Simulation summary

We ran DFT (r2SCAN) on SrCaSi4 (space group P-3m1) and found that its volume of the conventional unit cell is 134.5 Å³ and its number of formula units Z is 1.